DFT results

ZnAl (P4/nmm), (100) surface, 4.2 Å film / r2SCAN / calculated band-gap energy: 0.00 eV
TbB2 (P6/mmm) / PBE+D3 / ΔEf: -0.59 eV atom⁻¹
Os2ZnSr6O12 (C2/m) / r2SCAN shifted to the HSE06 gap / calculated absorption edge offset above Eg: 0.16 eV / threshold energy for direct absorption of 10 per micrometer: 2.91 eV / direct optical absorption coefficient α at λ = 589 nm: 0.00 per μm / ideal solar cell efficiency η (thickness L = 0.5 μm, direct absorption): 6.3 %
ScYTl2S4 (P2/m) / r2SCAN+rVV10 / n-type DOS effective mass: 0.78 m0 / Nc at 300 K: 1.7e+19 cm⁻³ / energy of the next conduction band above the lowest one: 0.13 eV / mh*: 0.36 m0 / density of states effective mass of holes: 0.42 m0 / Nv at 300 K: 6.9e+18 cm⁻³
MnFeRh4Al2 (P4/mmm) / r2SCAN / modulus of rigidity: 115 GPa / tensile modulus: 291 GPa / Poisson's ratio (μ): 0.27 / density: 8.91 g/cm³ / incompressibility K: 210 GPa / Ranganathan–Ostoja-Starzewski anisotropy index: 0.08
FeGe2 (I4/mcm) / LAK / μ_spin(Fe): 2.51 Bohr magnetons [experiment: ordered moment = 1 μB (for Fe, 4.2 K, approximate)]
RhNi2Sc8 (C2/m) / r2SCAN / modulus of rigidity: 31.1 GPa / tensile modulus: 83.0 GPa / Poisson's ratio (μ): 0.33 / density: 4.44 g/cm³ / incompressibility K: 82.9 GPa / Ranganathan–Ostoja-Starzewski anisotropy index: 0.24
Hf2BC (Cmcm) / r2SCAN / Hf 5d PDOS at EF (states/eV/Hf atom): 0.42 / B 2p PDOS at EF (states/eV/B atom): 0.095 / C 2p PDOS at EF (states/eV/C atom): 0.12
Hf2Si (I4/mcm) / r2SCAN / average self-force constant of Hf: 184 N/m / average self-force constant of Si: 175 N/m
h-InYO3 / PBE+D3 (remark: of the electrons alone, at long wavelengths) / RI: 2.11 / birefringence δ: 0.0441
InNi5Eu (R-3m) / r2SCAN / R(450 nm): 55 % / R(550 nm): 61 % / R(633 nm): 63 % / R(650 nm): 63 %
Mo2InLiO8 (C2/c), at a temperature of 600 K / r2SCAN / wavenumber below which modes carry 50% of the heat in a polycrystal with 100 nm grains: 78 1/cm / wavenumber below which modes carry 90% of the heat in a polycrystal with 100 nm grains: 540 1/cm
Ge7Si9 (Pm), N dopant on a Ge site, 1b (0.38, 0.5, 1.0) / HSE06 (remark: further charges may be stable) / acceptor ionization energy (0/-): 0.58 eV / (0/-) charge transition level below the CBM: 0.41 eV
Cu4CaO3 (Ima2) / r2SCAN / total magnetic moment per atom: 0.00 Bohr magnetons per atom
SrYNiO4 (I4mm) / HSE06 / largest magnitude of the magnetisation integrated over one Ni-centred atomic sphere: 1.13 Bohr magnetons
HfMnSb2O8 (Cmmm), at a temperature of 600 K / r2SCAN+U / phonon thermal conductivity along the a axis: 10 W/mK / κL,b: 6.7 W/mK / phonon thermal conductivity parallel to c: 10 W/mK